{"formula": "rhombohedral antimony", "sg": "R-3m", "case": "(10-10) in-plane biaxial strain of +3%", "xc": "v2-sregTM", "near-Fermi-level density of states (DOS, window half-width ≈ 0.2 eV) [states/eV per atom]": 0.093}
{"formula": "LaY3", "sg": "Cmcm", "xc": "DFT (r2SCAN)", "bulk modulus [GPa]": 35}
{"formula": "Ta2Co3Si", "sg": "P63/mmc", "xc": "DFT (r2SCAN)", "worst-axis resistivity scaling figure of merit ρ0 × λ [×10⁻¹⁶ Ω m²]": 14.4, "current spin polarization [%]": -18}
{"formula": "tetragonal diiron boride", "case": "P = 4 GPa", "xc": "DFT (r2SCAN)", "wavenumber of the lowest-lying optical phonon at the Brillouin zone centre (negative if imaginary) [cm-1]": -135.1}
{"formula": "Ca3Pd7Al2", "sg": "R-3m", "xc": "DFT (r2SCAN)", "plasma frequency ωp [eV]": 3.47, "vF,rms [×10⁵ m/s]": 4.96, "resistivity–mean free path product (ρλ) [×10⁻¹⁶ Ω m²]": 22.1, "smallest intraband plasma frequency [eV]": 3.06, "maximum plasma energy ħω_p [eV]": 4.17, "ρ0λ along the best axis [×10⁻¹⁶ Ω m²]": 16.7}
{"formula": "La3SbO3", "sg": "Pnma", "xc": "DFT (r2SCAN)", "bulk modulus [GPa]": 87}
{"formula": "La2YMgC", "sg": "P4/mmm", "xc": "DFT (r2SCAN)", "shear modulus [GPa]": 34.6, "E [GPa]": 85.7, "Poisson coefficient": 0.24, "calculated density [g/cc]": 4.73, "hydrostatic bulk modulus [GPa]": 53.8, "universal anisotropy index A^U": 0.08}
{"formula": "Sc4FeAl", "sg": "C2/c", "xc": "DFT (r2SCAN)", "Fermi-level density of states [per eV per atom]": 0.87}
{"formula": "TiRhIrSn", "sg": "I-4m2", "xc": "DFT (r2SCAN)", "C11 [GPa]": 303, "C12 [GPa]": 187, "C13 [GPa]": 159, "C33 [GPa]": 366, "C44 [GPa]": 86.6, "C66 [GPa]": 160}
{"formula": "Hf2AsP", "sg": "R3m", "xc": "DFT (r2SCAN)", "total solar absorptance of an opaque surface [%]": 47, "daylight transmittance of a 10 nm film [%]": 22, "hyperbolic spectral bandwidth Δ(ħω) [eV]": 0.00, "mean interband ε″ (800–2500 nm)": 36}
{"formula": "GaAl6PAs6", "sg": "R3m", "case": "neutral phosphorus interstitial, 42-atom simulation cell, with respect to the elemental phases", "xc": "DFT (LDA)", "remark": "doubtful: it includes the strain energy of another functional's geometry", "E_form [eV]": 2.39}
{"formula": "Ni3CuGe", "sg": "Cmcm", "xc": "DFT (r2SCAN)", "magnitude of the Ge quadrupole coupling constant [MHz]": 10.8, "frequency of the uppermost Ge NQR line [MHz]": 1.79}
{"formula": "Ba4TiN4", "sg": "P-1", "case": "carbon-for-nitrogen substitution, Wyckoff position 2i (0.08, 0.64, 0.14)", "xc": "r2SCAN with HSE06 band edges", "triple donor level (+2/+3) above Ev [eV]": 0.44, "triple donor level (+2/+3) below Ec [eV]": 1.23, "acceptor level (−1/0) above Ev [eV]": 0.98, "acceptor level (−1/0) below Ec [eV]": 0.69}
{"formula": "Sb4As2Se3", "sg": "C2/m", "xc": "GW (G0W0 from HSE06)", "renormalisation factor Z at the valence-band maximum": 0.76, "QP weight at the CBM": 0.77}
{"formula": "Ge2VBr6", "sg": "C2/m", "xc": "r2SCAN+U+rVV10", "in-plane mh* [m_e]": 1.4, "density-of-states mass md* for holes [m_e]": 0.98, "300 K effective density of valence-band states NV [cm^-3]": 2.4e+19, "splitting between the top valence band and the next same-spin band [eV]": 0.40, "depth of the opposite-spin valence-band top below the VBM [eV]": 0.78}
{"formula": "Cs2Si2Se5", "sg": "C2/c", "xc": "r2SCAN+rVV10", "density of states effective mass for electrons [m_e]": 0.74, "effective conduction band density of states (300 K) [cm^-3]": 1.6e+19, "energy difference between the first and second conduction bands [eV]": 0.00, "hole effective mass [m_e]": 5.3, "density-of-states mass md* for holes [m_e]": 6.2, "300 K effective density of valence-band states NV [cm^-3]": 3.9e+20}